According to HSE06, Rb2PdF3Cl in Amm2 (+4.5% shear deformation between [001] and [010]) has a theoretical direct gap Eg,dir of 3.799 eV, a strain energy per atom of 1.955 meV/atom and a shear stress τ of 0.592 GPa.
According to r²SCAN, Pd8Si2Sb in C2/m has an unscreened free-electron (Drude) plasma energy of 5.09 eV, a smallest eigenvalue of the unscreened plasma frequency tensor of 4.30 eV, a quasi-static Q_LSPR (−ε1/ε2) at 633 nm of 0.18, a solar absorptance at zero transmittance of 39 %, a visible light transmittance of a 10 nm film of 27 % and a hyperbolic bandwidth of 0.00 eV.